Ac2 Ge2 Rh1 Ru1 in P-4m2 was studied in PBEsol, where its cell volume V equals 137.4 Å³ and its number of atoms in the cell equals 6.